{"compound": "Cu₄BaP₂", "space_group": "C2/m", "method": "HSE06", "remark": "doubtful: it includes the strain energy of another functional's geometry", "formation energy [eV per atom]": -0.47}
{"compound": "Si₃GeS₄", "space_group": "Cm", "method": "HSE06+D3(BJ)", "formation energy [eV per atom]": -0.51}
{"compound": "hexagonal Cr₂N", "measured": "formation enthalpy -0.4336 eV/atom (hexagonal, 298 K)", "method": "RPA@r2SCAN", "formation energy [eV per atom]": -0.39}
{"compound": "RhH₃", "space_group": "P4/nmm", "method": "r2SCAN", "formation energy [eV per atom]": 0.04}
{"compound": "YLiF₄", "space_group": "I4̄3d", "method": "r2SCAN", "formation energy [eV per atom]": -3.89}
{"compound": "CsBH₂F₂", "space_group": "P1", "method": "PBEsol", "formation energy [eV per atom]": -1.68}
{"compound": "Y₂La", "space_group": "C2/m", "method": "r2SCAN", "formation energy [eV per atom]": 0.03}
{"compound": "NpCsGeI₆", "space_group": "C2", "method": "r2SCAN+rVV10", "formation energy [eV per atom]": -1.09}
{"compound": "LaCuO3", "space_group": "Ama2", "method": "r2SCAN", "formation energy [eV per atom]": -2.24}
{"compound": "Zn₃CdS₃Se", "space_group": "R3m", "method": "LDA", "formation energy [eV per atom]": -0.78}
{"compound": "AgCuSc", "space_group": "P4/mmm", "method": "r2SCAN", "formation energy [eV per atom]": -0.24}
{"compound": "cubic BAs", "space_group": "F-43m", "method": "PBE", "formation energy [eV per atom]": -0.03}